compound; space group; method; remark; result
Y2CuSi; Amm2; r2SCAN+rVV10; -; magnetic moment per formula unit 0.00 μB
L10 PtFe; -; r²SCAN; -; total magnetic moment per formula unit 3.49 μB
MnP-type FeP; Pnma; vdW-DF-cx; -; magnetic moment 0.00 μB per formula unit
Fe₃Al; Fm-3m; HSE06; -; net moment 8.18 μB/formula unit
Nb₃Be₂Si₂; Immm; r²SCAN; -; magnetic moment per formula unit 0.00 μB
KLiSi₄N₆; Cm; r²SCAN; -; magnetic moment 0.00 μB/formula unit
Nb₂Cr₂C₃; C2/m; r²SCAN; -; total magnetization per formula unit 0.00 μ_B
PaO2; Fm-3m; r²SCAN; -; total spin moment 0.00 μB per formula unit
KY₂CuS₄; Cmcm; HSE06; -; magnetic moment 0.00 μB per formula unit
Cs₃Bi₂I₆Cl₃; P-3m1; r2SCAN+rVV10; -; total magnetic moment 0.00 μB per formula unit
Y2Co2Al; Immm; GGA-PBEsol; -; magnetic moment 0.00 μB/formula unit
CuGaGeP₃; P-1; r2SCAN+rVV10; -; total magnetization 0.00 μB per formula unit
Ir₅CoAl₆; Cmmm; GGA-PBE; -; magnetic moment per formula unit 0.63 μB
Nb3PbC2S2; R-3m; r²SCAN; -; net magnetic moment 0.00 μB per formula unit
KNi₂S₃; R-3m; GGA-PBE; -; total spin moment 0.00 μB per formula unit
Na₂Nb₄O₁₁; C2; r²SCAN; -; total spin moment 0.00 μB/formula unit
HgTaI₂Br₅; P1; r2SCAN+D4; -; magnetic moment 0.00 μB/formula unit
KSe2; Fmmm; r2SCAN+rVV10; the magnetic order is undecided; magnetic moment 0.11 μB per formula unit
PdGeSbO6; C2/c; r²SCAN; -; net magnetic moment 1.00 μB per formula unit
cristobalite-type BPO₄; I-4; r²SCAN; -; total magnetization per formula unit 0.00 μ_B
TlIn(CN₂)₂; I-42d; r2SCAN+rVV10; -; total magnetization per formula unit 0.00 μ_B
RbNaCrSe2; P21/m; r2SCAN+rVV10; -; net magnetic moment 0.00 μB per formula unit
Ir₂SbAsTe₂; P2₁; r²SCAN; -; magnetic moment per formula unit 0.00 μB
GeAs₂; Pbam; r2SCAN+rVV10; -; total magnetization 0.00 μB per formula unit
NaCuTe; P4/nmm; r2SCAN+rVV10; -; total magnetic moment 0.00 μB per formula unit
La₂CuSn₂; C2/m; r²SCAN; -; magnetic moment 0.00 μB per formula unit
Li₃PdNb₂O₄; R-3m; r²SCAN; -; magnetic moment per formula unit 0.00 μB
Ta₂Ni₃Ir₂Pt; Pm; r²SCAN; -; total spin moment 0.00 μB per formula unit
RhNb₂O₇; P1; r2SCAN+rVV10; -; total spin moment 0.00 μB/formula unit
RbKBe₂As₂; P-3m1; r2SCAN+rVV10; -; net moment 0.00 μB/formula unit
KPH₂; P2₁/m; r2SCAN+rVV10; -; magnetic moment per formula unit 0.00 μB
Sc₄SnSb₃; Pm-3m; r²SCAN; -; total spin moment 0.00 μB per formula unit